With HSE, we obtain for BiCd₂BF₄ in I4̄, tetragonal a unit-cell volume (32 atoms) of 814.4 Å³.

With HSE, we obtain for calcium tantalum oxynitride (CaTaO₂N) in Pmc2₁, orthorhombic a unit cell volume of 244.6 Å³, a number of formula units Z of 4 and a volume per atom of 12.23 Å³.

With PET-MAD (a learned potential that was trained on r2SCAN), at its own relaxed structure and not DFT's, we obtain for AlB2-type titanium diboride in P6/mmm, hexagonal a unit cell volume of 25.62 Å³ and a number of atoms in the cell of 3.

Calculations on NiCu₃Al₃ in Cm, monoclinic with GGA-PBEsol yield a unit cell volume of 173.2 Å³ and a number of formula units Z of 2.

With r²SCAN, we obtain for ScRh₃B₂ in P6/mmm, hexagonal a unit cell volume of 75.24 Å³ and a number of formula units Z of 1.

With r²SCAN, we obtain for Pd₃HgTl₂ in P6/mmm, hexagonal a cell volume V of 128.1 Å³ and a number of formula units Z of 1.

Calculations on Nb₂SbO₆F in Imma, orthorhombic with r2SCAN+rVV10 yield a cell volume V of 560.8 Å³, a number of atoms in the cell of 40 and a volume per atom of 14.02 Å³.

Calculations on BiNbO4 in Cmmm with GGA-PBEsol yield a cell volume of 168.1 Å³, a number of formula units Z of 2 and a volume per atom of 14.01 Å³.